Computed values

We ran DFT (r2SCAN) on Sr2IrSiC6 (P-6m2) and found that its unit cell volume (10 atoms) is 148.1 Å³ and its volume per atom is 14.81 Å³. We ran RPBE on Cr3Ir (Pm-3n) and found that its cell volume is 104.7 Å³ and its number of formula units Z is 2.